DFT results

Task: estimate the r2SCAN result for As$_2$CaZr [R3m, No. 160].
Answer: Drude plasma frequency 2.07 eV, square root of the mean-square Fermi velocity 4.76 ×10⁵ m/s, interconnect figure of merit ρλ 57.1 ×10⁻¹⁶ Ω m², ħω_p,min 1.94 eV, maximum Drude plasma frequency 2.14 eV and ρλ along the most favorable axis 55.3 ×10⁻¹⁶ Ω m²

Task: estimate the HSE06 result for Na2CaHfTe4 [P2/m] (at 2 GPa).
Answer: lowest ω$_{opt}$(Γ) (< 0 if imaginary) 48.60 cm-1

Q: What does r2SCAN give for Ni4Pd5Pt2 [C2/m]?
A: The ρλ product along the least favorable axis is 13.1 ×10⁻¹⁶ Ω m² and the transport spin polarisation is 38 %.

Q: What does r2SCAN give for KSr2TcO5 [Immm]?
A: The ΔE$_f$ is -2.36 eV/atom.